Computed values

1. orthorhombic SrPtAuAl$_5$ in #44: r²SCAN average partial charge on strontium by Bader partitioning 1.39 e, average partial charge on platinum by Bader partitioning -4.26 e, average partial charge on gold by Bader partitioning -3.58 e, average partial charge on aluminum by Bader partitioning 1.29 e
2. monoclinic KGa(SeO$_4$)$_2$ in #12: r²SCAN distance to the convex hull 0.0 meV atom⁻¹, cohesive energy (E$_{coh}$) 3.85 eV/atom, density ρ 3.75 g cm⁻³
3. monoclinic KLiMnO$_2$ in #12, calculated at 300 K: r²SCAN+U a-axis lattice thermal conductivity 2.5 W/(m K), lattice thermal conductivity along [010] 3.5 W/(m K), lattice part of the thermal conductivity along c 2.2 W/(m K)
4. hexagonal SnVSe$_2$ in #194: r²SCAN minimum V–Se interatomic distance 2.50 angstrom, minimum Sn–Se interatomic distance 2.94 angstrom
5. rhombohedral MgLa$_2$GeO$_6$ in #148, under an applied pressure of 20 GPa: PET-OMAD-S (machine-learned potential) (remark: without LO-TO splitting) maximum zone-center phonon frequency (no LO-TO splitting) 809 cm⁻¹
6. monoclinic ordered CuBSe$_{0.5}$S$_{1.5}$ in #5: r²SCAN+SOC undoped Seebeck coefficient α at 900 K (scattering rate ∝ DOS) -878 uV/K
7. monoclinic Sr$_2$ZnO$_2$(SeO$_4$) in #4: r²SCAN total magnetic moment per atom 0.00 Bohr magnetons per atom
8. orthorhombic ThFe$_5$P$_3$ in #62: r²SCAN formation enthalpy -0.56 eV/atom
9. NiGe(212)/Ge(001) contact with P dopant atoms on interfacial Ge sites, 1.55×10¹⁴/cm²: r²SCAN (remark: the contact is strongly strained; the reference site may not be converged; an idealized interface; this method failed its lab check) segregation energy from bulk Ge -1.24 eV, E$_{seg}$ (relative to bulk NiGe) -0.23 eV, partitioning energy (bulk NiGe minus bulk Ge) -1.01 eV
10. monoclinic LaTi(PO$_4$)$_2$ in #5: r²SCAN+U F$_{vib}$(50 K) 89 meV atom⁻¹, F$_{vib}$(100 K) 87 meV atom⁻¹, F$_{vib}$(200 K) 79 meV atom⁻¹, F$_{vib}$(298 K) 65 meV atom⁻¹, F$_{vib}$(600 K) -11 meV atom⁻¹, F$_{vib}$(1000 K) -164 meV atom⁻¹
11. tetragonal Ca$_{11}$Sb$_{10}$ in #139: r²SCAN+rVV10 DOS at the Fermi level 0.25 per eV per atom
12. orthorhombic CsTbSiS$_4$ in #19: r²SCAN+rVV10 V$_{zz}$(Cs) 6.88 ×10²¹ V/m², cesium electric field gradient (EFG) asymmetry parameter 0.29, abs(C$_Q$) for Cs 0.571 MHz, position of the highest-frequency peak in the cesium NQR spectrum 0.121 MHz, V$_{zz}$(Si) -1.16 ×10²¹ V/m², silicon electric field gradient (EFG) asymmetry parameter 0.56
13. hexagonal Cs$_3$Al$_2$F$_9$ in #194, calculated at 300 K: r²SCAN a-axis lattice thermal conductivity 0.81 W/(m K), lattice thermal conductivity along [010] 0.81 W/(m K), lattice part of the thermal conductivity along c 1.0 W/(m K)
14. orthorhombic HgCd$_2$S$_3$ in #36, In at the Cd position: r²SCAN+rVV10 with HSE06 band edges E(+/0) - E$_{VBM}$ 1.60 eV, E$_{CBM}$ - E(+/0) 0.01 eV
15. monoclinic Ba$_3$Np$_2$PuO$_9$ in #12: r²SCAN minimum Pu–O interatomic distance 2.19 angstrom, minimum Np–O interatomic distance 2.20 angstrom, minimum Ba–O interatomic distance 2.72 angstrom
16. CaB2S4 in R-3: HSE06 calculated band gap 3.82 eV
17. rock-salt CdTe, +0.75% biaxial strain parallel to (110): HSE06 calculated band gap 0.00 eV [lab value: unstrained CdTe (F-43m): band gap 1.5 eV (bulk)]
18. orthorhombic KHo$_2$CuSe$_4$ in #63: r²SCAN+rVV10 phonon cutoff frequency 221 cm⁻¹, highest longitudinal-optic mode frequency at the Brillouin zone centre 221 cm⁻¹, phonon band center 128 cm⁻¹, T$_D$ derived from the average phonon frequency 246 K, widest gap in the phonon density of states 0 cm⁻¹, zero-point vibrational energy 23.9 meV atom⁻¹
19. rhombohedral SrCoSi$_2$ in #166: r²SCAN+SOC orbital moment μ$_L$ of Co for spins parallel to the c axis 0.016 μB
20. CaCu4Ag in F-43m: r²SCAN calculated band gap 0.00 eV
21. monoclinic Rh$_2$InAs in #14: r²SCAN DOS at the Fermi level 0.41 per eV per atom
22. cubic HfPd in #221, (111)-oriented surface, outermost layer a half-occupied layer of Hf, subsurface Pd: r²SCAN Δz of surface Hf (positive away from the slab center) -0.23 angstrom
23. monoclinic CsTbGeS$_4$ in #4: r²SCAN+rVV10 shifted to the HSE06 gap refractive index at 589 nm nearly normal to the ab plane 2.22, refractive index along the b axis at 589 nm 2.28, n(589 nm) at 8° from the a axis 2.33
24. KTaS4 in C2/c: r²SCAN+rVV10 C$_{46}$ 1.5 GPa